{"formula": "Ba2N2H", "sg": "C2/c", "case": "-1% biaxial strain in the (001) plane", "xc": "hybrid DFT (HSE06)", "volume [Å³ per atom]": 20.5}
{"formula": "Heusler Co₂MnGe", "case": "pressure: 7.5 GPa", "xc": "PET-OMat-S (machine-learned potential)", "lowest optical phonon at the zone centre (negative if imaginary) [cm⁻¹]": 229.0}
{"formula": "SrCoRhP2", "sg": "I-4m2", "xc": "DFT (r2SCAN)", "nearest neighbours (Co–P) [Å]": 2.28, "nearest neighbours (Rh–P) [Å]": 2.28, "nearest neighbours (Sr–P) [Å]": 3.26}
{"formula": "AlAg₆Mg₅", "sg": "#71", "xc": "DFT (r2SCAN)", "field gradient Vzz (Al) [×10²¹ V/m²]": 0.27, "field gradient's asymmetry (Al)": 0.72, "quadrupole coupling size (Al) [MHz]": 0.943, "highest NQR line (Al) [MHz]": 0.261}
{"formula": "cubic Cr₃B₇O₁₃Cl", "xc": "r2SCAN+U", "nearest neighbours (B–O) [Å]": 1.43, "nearest neighbours (Cr–O) [Å]": 2.06, "nearest neighbours (Cr–Cl) [Å]": 3.03}
{"formula": "In₄Mg₃Sr", "sg": "#123", "xc": "DFT (r2SCAN)", "plasma frequency [eV]": 6.48, "rms Fermi velocity [×10⁵ m/s]": 10.7, "resistivity times mean free path [×10⁻¹⁶ Ω m²]": 13.2, "lowest plasma frequency [eV]": 6.05, "highest plasma frequency [eV]": 6.69, "resistivity times mean free path along best axis [×10⁻¹⁶ Ω m²]": 12.8}
{"formula": "Sr2InNbO6", "sg": "P21/c", "case": "(010) surface, 8.6 Å film", "xc": "HISS", "remark": "doubtful: it includes the strain energy of another functional's geometry", "surface energy [J/m²]": 1.29}
{"formula": "FeNiRh2Pt", "sg": "P21/m", "xc": "DFT (r2SCAN)", "mean Bader charge (Fe) [e]": 0.69, "mean Bader charge (Ni) [e]": 0.22, "mean Bader charge (Rh) [e]": -0.22, "mean Bader charge (Pt) [e]": -0.48}